| crystal | symmetry | theory | vibrational entropy at 50 K [J/(mol K)] | vibrational entropy at 100 K [J/(mol K)] | vibrational entropy at 200 K [J/(mol K)] | vibrational entropy at 298 K [J/(mol K)] | vibrational entropy at 600 K [J/(mol K)] | vibrational entropy at 1000 K [J/(mol K)] |
|---|---|---|---|---|---|---|---|---|
| monoclinic Nb1 O12 P4 | C2/c | r²SCAN | 20 | 70 | 173 | 265 | 484 | 677 |
| ZnGeAsP | Cc | r²SCAN | 11.6 | 37.2 | 84.0 | 118.4 | 184.4 | 234.4 |
| monoclinic Ag1 Au1 O4 Sr2 | C2/m | r²SCAN | 27.2 | 76.8 | 160.8 | 224.8 | 352.8 | 452.0 |
| CuZrTiO5 | P212121 | r²SCAN | 8.0 | 33.6 | 92.8 | 147.2 | 265.6 | 363.2 |